Crystal; Symmetry; Functional; Remark; Result
neodymium orthotantalate; P2; r²SCAN; 4f moments left out; total spin moment 0.00 μB per formula unit
aluminum trifluoride; Pm-3m; r2SCAN+rVV10; -; total spin moment 0.00 μB/formula unit
LaO5ScSi; C2/c; GGA-PBE; -; total spin moment 0.00 μB/formula unit
Ag3Co3NiRu; P1; r²SCAN; another spin order may be lower; magnetic moment 8.30 μB/formula unit
Nb4Ni4O24Sb3Ta; P-1; r2SCAN+U; -; magnetic moment 0.00 μB/formula unit
C34Ti21W28; R3; r²SCAN; -; net magnetic moment 0.00 μB/formula unit
KPt3P; P4mm; GGA-PBEsol; -; total spin moment 0.00 μB per formula unit
rhombohedral lanthanum iron oxide; -; WC; other calculations of this phase find no net moment; total magnetic moment 3.42 μB per formula unit
K3Cu2Br2Cl5; I4/mmm; r2SCAN+U+rVV10; -; magnetic moment 0.00 μB per formula unit
barium hafnium sulfide; Pnma; r²SCAN; -; net magnetisation per formula unit 0.00 μB
orthorhombic perovskite bismuth indate; Pna21; HSEsol; -; total magnetic moment 0.00 μB per formula unit
AsNd4S3; I4/mmm; r2SCAN+rVV10; 4f moments left out; total magnetic moment 0.00 μB/formula unit
Ga4Gd2Ge2Rh; I4/mmm; r²SCAN; -; magnetic moment 0.00 μB per formula unit
Al4LuNi; Cmcm; r²SCAN; -; magnetic moment per formula unit 0.00 μB
Cr3NiP4; Pm; r²SCAN; -; magnetic moment 0.00 μB/formula unit
chlorine azide; Cmc21; r2SCAN+D4; -; net moment 0.00 μB/formula unit